Computed values

[HSE] AgZn2GaSe4 [I-42m], (001) face, terminated by a half-occupied layer of Zn over 2 Se, from the bulk band edges: surface ionization energy = 5.9 eV
[GAM] RhAlCl6, sheet: ionization energy = 7.0 eV
[r²SCAN] ZnTiMoO6 [P-42_1m], (001) face: surface ionization energy = 6.0 eV
[HSE] NaBaPdH3 [P6_3/mmc], (10-10) face, terminated by a half-occupied layer of Na over 2 H, from the bulk band edges: surface ionization energy = 3.2 eV